First-principles data

Formula; Space group; Functional; Result
GeTeSe; Pmm2; r²SCAN+rVV10; "layer thickness z_max − z_min from atomic coordinates 3.17 angstrom; repeat distance per layer in the bulk 5.90 angstrom; shortest interlayer contact distance d_min 3.77 angstrom"
ZrP2Se6; R3; r²SCAN+rVV10; "layer thickness z_max − z_min from atomic coordinates 3.50 angstrom; relaxation strain of the exfoliated layer 0.4 %; repeat distance per layer in the bulk 6.71 angstrom; shortest interlayer contact distance d_min 3.83 angstrom"
AuNpO2(TeO3)2; C2/m; r²SCAN+rVV10; "layer thickness z_max − z_min from atomic coordinates 4.82 angstrom; repeat distance per layer in the bulk 5.53 angstrom; shortest interlayer contact distance d_min 2.94 angstrom"